Computed values

Bi4InSr (space group Cmcm, #63)
functional: r²SCAN+rVV10
states at Fermi level with spin-orbit coupling: 0.59 per eV per atom

orthorhombic NbO3Sr
functional: r2SCAN
resistivity at 300 K of a square wire 8 nm wide in r2SCAN, with any correction for spin-orbit coupling: 21.5 μΩ cm
Drude lifetime of the electrons at 300 K in r2SCAN, with any correction for spin-orbit coupling: 20.6 fs
phonon-limited resistivity at 77 K by Ziman's formula in r2SCAN, with any correction for spin-orbit coupling: 0.72 μΩ cm
plasma energy in r2SCAN, with any correction for spin-orbit coupling: 4.65 eV
rise of the phonon-limited resistivity with temperature at 300 K in r2SCAN, with any correction for spin-orbit coupling: 0.492 % per K
ratio of the highest to the lowest resistivity by direction in r2SCAN, with any correction for spin-orbit coupling: 1.04

amorphous Y0.9La0.1O1.5 on Si
functional: r²SCAN with hybrid band edges, after melting in r²SCAN
remark: this method failed its lab check
electron barrier: 1.604 eV
hole barrier: 2.84 eV

tellurium(VI) oxide (space group Pnna, #52), T = 600 K
functional: r2SCAN
cubic forces at classical thermal displacements percent of harmonic: 18
four phonon percent of heat carrying phonons scattering: 12
tunnelling percent of conductivity: 4